Simulation summary

Calculations on C14H14O2S2 (C2/c) with r2SCAN+rVV10 yield a mean C Bader volume of 9.7 Å3, a mean H Bader volume of 6.5 Å3, a mean O Bader volume of 14.2 Å3 and a mean S Bader volume of 25.0 Å3.
Calculations on C18H14N2O6 (P-1) with r2SCAN+rVV10 yield a mean C Bader volume of 9.3 Å3, a mean H Bader volume of 6.2 Å3, a mean O Bader volume of 15.3 Å3 and a mean N Bader volume of 11.9 Å3.
With r2SCAN+rVV10, we obtain for Np(HPO3)2 (C2/m) a mean Np Bader volume of 16.9 Å3, a mean H Bader volume of 9.9 Å3, a mean P Bader volume of 3.7 Å3 and a mean O Bader volume of 17.3 Å3.
With r2SCAN+U, we obtain for V3O5F3 (Cc) a mean V Bader volume of 6.8 Å3, a mean O Bader volume of 12.9 Å3 and a mean F Bader volume of 12.7 Å3.
Calculations on intermetallic Pd3Zn2In2 (C2/m) with r²SCAN yield a mean Pd Bader volume of 18.5 Å3, a mean Zn Bader volume of 13.4 Å3 and a mean In Bader volume of 16.7 Å3.
With r²SCAN, we obtain for BaAu2Ge2 (barium gold germanide) (I4/mmm) a mean Ba Bader volume of 25.2 Å3, a mean Au Bader volume of 24.3 Å3 and a mean Ge Bader volume of 20.2 Å3.
Calculations on La5SbSe4 (I4/mmm) with r2SCAN+rVV10 yield a mean La Bader volume of 23.8 Å3, a mean Sb Bader volume of 40.2 Å3 and a mean Se Bader volume of 33.9 Å3.
With r²SCAN, we obtain for intermetallic NiZn2Ga (P6_3/mmc) a mean Ni Bader volume of 13.5 Å3, a mean Zn Bader volume of 13.3 Å3 and a mean Ga Bader volume of 14.7 Å3.
Calculations on La2Ni3AgGe4 (P-4m2) with r²SCAN yield a mean La Bader volume of 20.9 Å3, a mean Ni Bader volume of 14.9 Å3, a mean Ag Bader volume of 18.8 Å3 and a mean Ge Bader volume of 18.5 Å3.
Calculations on intermetallic Nb3V4Sn2 (P-3m1) with r²SCAN yield a mean Nb Bader volume of 18.2 Å3, a mean V Bader volume of 13.2 Å3 and a mean Sn Bader volume of 22.3 Å3.
Calculations on CoZn2TeO6 (C2/c) with r2SCAN+U yield a mean Zn Bader volume of 10.5 Å3, a mean Co Bader volume of 9.3 Å3, a mean Te Bader volume of 8.5 Å3 and a mean O Bader volume of 12.7 Å3.
With r²SCAN, we obtain for CuNbF6 (copper niobium fluoride) (P-31c) a mean Cu Bader volume of 11.2 Å3, a mean Nb Bader volume of 8.9 Å3 and a mean F Bader volume of 14.6 Å3.
Calculations on Cs3AuTe (P21/m) with r2SCAN+rVV10 yield a mean Cs Bader volume of 41.9 Å3, a mean Au Bader volume of 39.0 Å3 and a mean Te Bader volume of 62.4 Å3.
Calculations on NbBS (R-3m) with r2SCAN+rVV10 yield a mean Nb Bader volume of 11.6 Å3, a mean B Bader volume of 8.7 Å3 and a mean S Bader volume of 22.0 Å3.
Calculations on sodium tetrasulfide (I-42d) with r²SCAN yield a mean Na Bader volume of 9.9 Å3 and a mean S Bader volume of 28.9 Å3.
Calculations on FeH3 (Pm-3m) with r²SCAN yield a mean Fe Bader volume of 8.8 Å3 and a mean H Bader volume of 3.4 Å3.
Calculations on K2YbMoO8P (Ibca) with r²SCAN yield a mean K Bader volume of 20.2 Å3, a mean Yb Bader volume of 11.7 Å3, a mean Mo Bader volume of 11.4 Å3, a mean P Bader volume of 2.7 Å3 and a mean O Bader volume of 16.7 Å3.
Calculations on intermetallic Sr5Zn2Ga5 (C2/m) with r²SCAN yield a mean Sr Bader volume of 21.8 Å3, a mean Zn Bader volume of 24.8 Å3 and a mean Ga Bader volume of 36.0 Å3.
With r2SCAN+rVV10, we obtain for PbGa2NpCl8 (lead gallium neptunium chloride) (P2/m) a mean Pb Bader volume of 24.9 Å3, a mean Ga Bader volume of 24.1 Å3, a mean Np Bader volume of 18.5 Å3 and a mean Cl Bader volume of 33.1 Å3.
Calculations on LaSb3Se6 (P2_1/m) with r2SCAN+rVV10 yield a mean La Bader volume of 21.3 Å3, a mean Sb Bader volume of 24.5 Å3 and a mean Se Bader volume of 32.1 Å3.
With r²SCAN, we obtain for intermetallic Sr3Pt4Ga7 (C2/m) a mean Sr Bader volume of 17.1 Å3, a mean Pt Bader volume of 26.3 Å3 and a mean Ga Bader volume of 17.2 Å3.
With r2SCAN+U, we obtain for barium manganate(V) (R-3m) a mean Ba Bader volume of 22.8 Å3, a mean Mn Bader volume of 7.6 Å3 and a mean O Bader volume of 14.8 Å3.
Calculations on BaV2F12 (barium vanadium fluoride) (C2) with r2SCAN+rVV10 yield a mean Ba Bader volume of 22.6 Å3, a mean V Bader volume of 5.7 Å3 and a mean F Bader volume of 13.9 Å3.
Calculations on KAuCO3 (Ibca) with r²SCAN yield a mean K Bader volume of 19.1 Å3, a mean Au Bader volume of 20.8 Å3, a mean C Bader volume of 3.0 Å3 and a mean O Bader volume of 14.6 Å3.